formula  symmetry  system  method  result
orthorhombic zinc germanium dinitride  No. 33  (100) face, 11.0 Å slab  HSE06@PBE  VBM depth below vacuum 6.46 eV
4Ha-niobium(IV) selenide  -  atomically thin sheet, number of layers: 1  rev-vdW-DF2  N(E) within ~0.2 eV of EF 0.933 states/eV per atom
P in Si(001) exposed to Br at Δμ_Br = −0.38 eV  -  -  Ours   (LDA)  γ 0.618 J/m^2; chemical potential Δμ at clearing -1.11 eV; average surface stress 0.284 N/m; distance from a phase boundary 0.73 eV
sodium iodate  No. 62  -  G0W0 with spin-orbit coupling  calculated band gap 6.17 eV